Simulation summary

- Mg2NH in R-3m: SCAN cell volume V (hexagonal axes) 153.2 Å³, number of atoms in the cell 12, volume per atom 12.77 Å³
- Pd$_{3}$Ag in P6$_{3}$/mmc: DFT (r2SCAN) unit cell volume 124.5 Å³, number of formula units Z 2
- BaCdSn in P63/mmc: DFT (r2SCAN) unit cell volume 206.7 Å³, number of atoms in the cell 6
- Ta in Im$\bar{3}$m: r2SCAN+D3 unit cell volume (2 atoms) 35.60 Å³
- Mg$_{2}$ZnCd$_{3}$SSe$_{5}$ in P3m1: r2SCAN+rVV10 volume of the unit cell (12 atoms) 312.4 Å³, volume per atom 26.03 Å³
- In$_{4}$Se$_{5}$S in Cm: rVV10 unit cell volume 530.0 Å³, number of formula units Z 2
- InGaSb$_{2}$ in Pmn2$_{1}$: DFT (PBEsol) volume of the unit cell 251.9 Å³, number of formula units Z 2, volume per atom 31.49 Å³
- TiMo$_{2}$Se$_{6}$ in P3m1: r2SCAN+D3(BJ) unit cell volume 187.6 Å³, number of formula units Z 1
- ordered Zn$_{0.25}$Cd$_{0.75}$Te in P$\bar{4}$3m: DFT (PBEsol) volume of the unit cell (8 atoms) 258.0 Å³
- Au$_{2}$Zr$_{5}$N$_{4}$ in P$\bar{3}$m1: DFT (r2SCAN) cell volume (Z = 1) 158.7 Å³
- Cs$_{2}$SrMnI$_{5}$Br in I4mm: DFT (PBEsol) cell volume V (Z = 2) 835.8 Å³
- InAl$_{3}$BAs$_{5}$ in R3m: DFT (LDA) cell volume (hexagonal axes, 30 atoms) 646.5 Å³, volume per atom 21.55 Å³
- CrPt$_{4}$CoP in P4/mmm: PET-OMat-S (machine-learned potential) unit-cell volume (Z = 1) 102.6 Å³
- GdSc23SbTe11S24 in Pm: r2SCAN+rVV10 cell volume 1503 Å³, number of formula units Z 1, volume per atom 25.05 Å³
- Y$_{3}$CdN in Imma: DFT (r2SCAN) cell volume V (Z = 4) 446.2 Å³
- Hf$_{2}$Co$_{2}$Cu in P4/mbm: DFT (PBEsol) cell volume V 147.2 Å³, number of atoms in the cell 10
- hexagonal CdTe: DFT (PBEsol) conventional cell volume 136.9 Å³, number of atoms in the cell 4
- SrAg$_{2}$S$_{2}$ in I4$_{1}$/amd: DFT (r2SCAN) unit cell volume 477.6 Å³, number of formula units Z 4, volume per atom 23.88 Å³
- trigonal Te in P3$_{1}$21: RPBE+D3 conventional cell volume 102.8 Å³, number of atoms in the cell 3, volume per atom 34.27 Å³
- NaAlSbH in R$\bar{3}$m: DFT (r2SCAN) unit cell volume (hexagonal axes, 24 atoms) 533.3 Å³
- TaMoB$_{2}$ in Amm2: optB88-vdW cell volume V (8 atoms) 87.02 Å³
- ordered Ge$_{0.8}$Sn$_{0.2}$Se$_{0.4}$Te$_{0.6}$ in R3m: PET-OMAD-S (machine-learned potential) unit cell volume (hexagonal axes, 30 atoms) 754.1 Å³, volume per atom 25.14 Å³
- ordered Ga$_{0.5}$In$_{0.5}$YAs$_{2}$ in P4/mmm: PET-OMAD-S (machine-learned potential) conventional cell volume (8 atoms) 184.0 Å³, volume per atom 23.00 Å³
- Zr$_{2}$CTl MAX phase: DFT (r2SCAN) unit cell volume 148.4 Å³, number of atoms in the cell 8
- MnAl$_{2}$O$_{4}$ spinel: SCAN cell volume (Z = 8) 547.1 Å³
- Sc$_{2}$CuAl$_{3}$ in P3m1: DFT (r2SCAN) conventional cell volume 105.8 Å³, number of formula units Z 1
- Hf$_{2}$MnAu in P4/mmm: DFT (PBEsol) unit cell volume 68.25 Å³, number of atoms in the cell 4, volume per atom 17.06 Å³
- ordered Mg$_{0.75}$Zn$_{0.25}$O in R$\bar{3}$m: DFT (PBE) volume of the conventional unit cell (hexagonal axes) 234.2 Å³, number of atoms in the cell 24
- Ga$_{6}$P$_{4}$SbAs in C222: DFT (PBEsol) conventional cell volume (Z = 2) 522.7 Å³, volume per atom 21.78 Å³
- CuAs$_{2}$O$_{4}$ in P4$_{2}$/mbc: r2SCAN+U unit-cell volume 415.2 Å³, number of atoms in the cell 28
- CuAuBe2 in Fm-3m: DFT (r2SCAN) unit cell volume (Z = 4) 178.9 Å³
- InAlO$_{3}$ in P6$_{3}$/mmc: HSEsol volume of the unit cell (Z = 2) 106.1 Å³, volume per atom 10.61 Å³